{"compound": "K2MnF6", "space_group": "P63mc", "method": "DFT-r2SCAN", "magnetic moment per formula unit [μB]": 3.00}
{"compound": "AcMnGe", "space_group": "P6₃/mmc", "method": "DFT-r2SCAN", "magnetic moment per formula unit [μB]": 0.00}
{"compound": "PaOF3", "space_group": "Cc", "method": "r2SCAN+rVV10", "magnetic moment per formula unit [μB]": 0.00}
{"compound": "SrScPt", "space_group": "P4/nmm", "method": "r2SCAN+rVV10", "magnetic moment per formula unit [μB]": 0.00}
{"compound": "Ti₃Pd", "space_group": "P4/mmm", "method": "DFT-r2SCAN", "remark": "the magnetic order is undecided", "magnetic moment per formula unit [μB]": 3.13}
{"compound": "MgSbO3", "space_group": "R3", "method": "DFT-r2SCAN", "magnetic moment per formula unit [μB]": 0.00}
{"compound": "Sr₂FeNbO₆ (strontium iron niobate)", "space_group": "P4/mmm", "method": "LAK", "remark": "other calculations of this phase find no net moment", "magnetic moment per formula unit [μB]": 4.87}
{"compound": "Ba₂IrNiO₆", "space_group": "Fm-3m", "method": "TPSS", "remark": "other calculations of this phase find no net moment", "magnetic moment per formula unit [μB]": 5.00}
{"compound": "NaPd₃Ge₂", "space_group": "Imma", "method": "DFT-r2SCAN", "magnetic moment per formula unit [μB]": 0.00}
{"compound": "Ag₄₀SnSi₇O₃₂", "space_group": "Cm", "method": "r2SCANh", "magnetic moment per formula unit [μB]": 0.00}
{"compound": "Y₂MnRuSi₂", "space_group": "P-4m2", "method": "DFT-r2SCAN", "magnetic moment per formula unit [μB]": 3.23}
{"compound": "CrRuFe₂P₄", "space_group": "Pm", "method": "HSEsol", "remark": "another spin order may be lower", "magnetic moment per formula unit [μB]": 3.35}
{"compound": "NaBaLaI₃Br₃", "space_group": "P-6", "method": "r2SCAN+rVV10", "magnetic moment per formula unit [μB]": 0.00}
{"compound": "Ba4In2N", "space_group": "Cmmm", "method": "DFT-r2SCAN", "magnetic moment per formula unit [μB]": 0.00}
{"compound": "MnPtNi₆", "space_group": "Fm-3m", "method": "DFT-PBEsol", "remark": "another spin order may be lower", "magnetic moment per formula unit [μB]": 7.61}
{"compound": "Cs₃Rh₂O₄", "space_group": "Cmcm", "method": "DFT-r2SCAN", "magnetic moment per formula unit [μB]": 3.00}